{"formula": "La₂ScRhO₆", "sg": "P2₁/c", "xc": "DFT-r2SCAN", "mean phonon frequency (La) [cm-1]": 126, "mean phonon frequency (Sc) [cm-1]": 306, "mean phonon frequency (Rh) [cm-1]": 249, "mean phonon frequency (O) [cm-1]": 398}
{"formula": "Y₂Zn₁₇", "sg": "R-3m", "xc": "DFT-r2SCAN", "mean phonon frequency (Y) [cm-1]": 134, "mean phonon frequency (Zn) [cm-1]": 142}
{"formula": "KH4F5", "sg": "I41/a", "xc": "DFT-r2SCAN", "mean phonon frequency (K) [cm-1]": 126, "mean phonon frequency (H) [cm-1]": 1579, "mean phonon frequency (F) [cm-1]": 222}
{"formula": "BaMg₂V₂O₈", "sg": "R-3", "xc": "DFT-r2SCAN", "mean phonon frequency (Ba) [cm-1]": 80, "mean phonon frequency (Mg) [cm-1]": 320, "mean phonon frequency (V) [cm-1]": 424, "mean phonon frequency (O) [cm-1]": 444}
{"formula": "Cr₃MoSe₈", "sg": "Pm", "xc": "r²SCAN+rVV10", "mean phonon frequency [cm-1]": 192, "Debye temperature of the mean phonon frequency [K]": 368, "widest phonon gap [cm-1]": 27, "zero point energy [meV/atom]": 35.6, "isochoric specific heat at 298 K [J/(g K)]": 0.312}
{"formula": "AgGaSnS₄", "sg": "I-4", "xc": "r²SCAN+rVV10", "mean phonon frequency (Ag) [cm-1]": 73, "mean phonon frequency (Ga) [cm-1]": 177, "mean phonon frequency (Sn) [cm-1]": 145, "mean phonon frequency (S) [cm-1]": 252}
{"formula": "TaVO₅", "sg": "P4/n", "xc": "DFT-r2SCAN", "mean phonon frequency (Ta) [cm-1]": 167, "mean phonon frequency (V) [cm-1]": 428, "mean phonon frequency (O) [cm-1]": 436}
{"formula": "BaAg₂TiO₄", "sg": "I222", "xc": "DFT-r2SCAN", "mean phonon frequency (Ag) [cm-1]": 96, "mean phonon frequency (Ba) [cm-1]": 88, "mean phonon frequency (Ti) [cm-1]": 350, "mean phonon frequency (O) [cm-1]": 361}
{"formula": "SrPtRuO₆", "sg": "P312", "xc": "DFT-r2SCAN", "mean phonon frequency [cm-1]": 343, "Debye temperature of the mean phonon frequency [K]": 658, "widest phonon gap [cm-1]": 123, "zero point energy [meV/atom]": 63.8, "isochoric specific heat at 298 K [J/(g K)]": 0.362}
{"formula": "YbZn2P2", "sg": "P-3m1", "xc": "DFT-r2SCAN", "mean phonon frequency (Yb) [cm-1]": 88, "mean phonon frequency (Zn) [cm-1]": 136, "mean phonon frequency (P) [cm-1]": 270}
{"formula": "Sr₃Ge₂B₆O₁₆", "sg": "P-1", "xc": "DFT-r2SCAN", "mean phonon frequency (Sr) [cm-1]": 130, "mean phonon frequency (Ge) [cm-1]": 310, "mean phonon frequency (B) [cm-1]": 856, "mean phonon frequency (O) [cm-1]": 535}
{"formula": "CuInGa₄Te₈", "sg": "P-42m", "xc": "r²SCAN+rVV10", "mean phonon frequency (Cu) [cm-1]": 125, "mean phonon frequency (In) [cm-1]": 118, "mean phonon frequency (Ga) [cm-1]": 157, "mean phonon frequency (Te) [cm-1]": 107}